formula & symmetry & system & functional & longest distance from Te to its first shell of neighbours [Å] & change in volume [%] \\
\hline
Zn$_3$Hg$_2$MgTe$_6$ & Pmm2 & 3 GPa & HSE & 2.773 & -5.870 \\